At the r2SCAN level, Zr hopping between interstitial positions in GaSb (No. 216) (zinc-blende, q=+2, unpaired electrons: 2) (remark: If the spin changes on the way, to 0 unpaired electrons, the barrier in r2SCAN could be as low as 1.59 eV) shows a 3D migration barrier of 1.71 eV.
According to MACE-MPA-0 (machine-learned potential), BeAg2PbSe4 (No. 82) has a min. optical phonon freq. at Γ (imag. as negative) of 39.82 cm-1.